DFT results

Within DFT-r2SCAN, ZnMo₂O₇ (space group P2₁) is found to have a formation enthalpy of -2.0 eV atom⁻¹.
Sr₂Al₂Si₃ (space group C2/m) was studied in DFT-r2SCAN, where its formation enthalpy equals -0.4 eV atom⁻¹.
Within r2SCAN+U, PuNb₂O₈ (space group C2/m) is found to have a formation enthalpy of -2.8 eV atom⁻¹.
Ti₆Rh₅Ge (space group Immm) was studied in DFT-r2SCAN, where its formation enthalpy equals -0.7 eV atom⁻¹.
Ni2TiO4 (space group Fd-3m) was studied in DFT-r2SCAN, where its formation enthalpy equals -2.1 eV atom⁻¹.
ordered Rb₂Te₀.₅Se₀.₅ (space group P4/mmm) was studied in TM, where its formation enthalpy equals -1.1 eV atom⁻¹.
Within r2SCAN+rVV10, Fr₂AuO₂ (space group I4/mmm) is found to have a formation enthalpy of -1.0 eV atom⁻¹.
Within r2SCAN+rVV10, NbSiSe (space group P4/nmm) is found to have a formation enthalpy of -0.8 eV atom⁻¹.
Ti₅Cr (space group P6̄2m) was studied in DFT-PBEsol, where its formation enthalpy equals 0.1 eV atom⁻¹.
Within PET-MAD-S 1.6 (machine-learned potential), Ag2SbS3 (space group Imm2) is found to have a formation enthalpy of -0.2 eV atom⁻¹.
InSnTe₂ (space group R3̄m) was studied in r2SCAN+rVV10, where its formation enthalpy equals -0.3 eV atom⁻¹.
Within DFT-PBEsol, ZrCuSn (space group P6₃/mmc) is found to have a formation enthalpy of -0.4 eV atom⁻¹.